Computed values

compound & symmetry & functional & volume [Å3/atom] \\
\hline
FeHPSc & P4/nmm, no. 129 & r2SCAN & 12 \\
BaPd$_2$Zn & R$\bar{3}$m, no. 166 & HSE06 & 24 \\